r2SCAN+rVV10 predicts that Cd2Sn2Sb3P [C2] (at T = 300 K) has a frequency below which heat is carried (50%) of 24 cm-1 and a frequency below which heat is carried (90%) of 68 cm-1. DFT-r2SCAN gives wurtzite boron monophosphide (at T = 300 K) a frequency below which heat is carried (50%) of 184 cm-1 and a frequency below which heat is carried (90%) of 342 cm-1. r2SCAN+rVV10 predicts that Sr5P4 [Cmce] (at T = 600 K) has a frequency below which heat is carried (50%) of 38 cm-1 and a frequency below which heat is carried (90%) of 119 cm-1. r2SCAN+rVV10 predicts that orpiment (diarsenic trisulfide) [P21/c] (at T = 600 K) has a frequency below which heat is carried (50%) of 47 cm-1 and a frequency below which heat is carried (90%) of 100 cm-1.